DFT results

DFT (r2SCAN) predicts that a (20-1) slab of calcium silver silicide Ca$_3$AgSi$_3$ [#12] has a r2SCAN energy change on adsorption of N$_2$ without dissociation of -0.27 eV.
DFT (r2SCAN) gives a (001) slab of TiRu$_2$OsAl$_2$ intermetallic [#51] a r2SCAN energy change on adsorption of N$_2$ without dissociation of -0.97 eV.